crystal	space group	system	method	remark	mean electron effective mass [electron masses]
Ba2Sr4N3I3	P-3m1	-	r2SCAN+rVV10	-	0.89
K2LiSb	No. 160	-	PBEsol	-	0.14
InGa2Sc3N6	No. 38	under biaxial strain of -2% in the (001) plane	r2SCAN	-	0.14
Al3As2Sb	No. 119	-	PBEsol+D3(BJ)	doubtful	0.33
FrNa4Br5	No. 71	-	mBEEF	-	0.38
KYTiO4	Pbcm	-	r2SCAN	-	0.92
K3Ca2VF9	No. 164	-	r2SCAN+U	-	0.56
C11H13N5O6	No. 2	-	r2SCAN+rVV10	-	7.70
C5H5Cl3Ti	No. 11	external pressure of 0.5 GPa	r2SCAN+D3(BJ)	doubtful	4.25
ZnAlNO	Pmc21	-	TASK	-	0.30
K2(H6TeO6)(SeO4)	No. 15	-	r2SCAN	-	0.71
InPSe2S2	No. 5	-	r2SCAN+rVV10	-	0.89
C2H8N8O6	No. 2	-	r2SCAN+rVV10	-	21.00
AuIrS2	C2/c	-	r2SCAN	-	0.37
kalistrontite (K2Sr(SO4)2)	-	-	r2SCAN	-	0.51
LaY4ScO9	No. 8	-	r2SCAN	-	1.26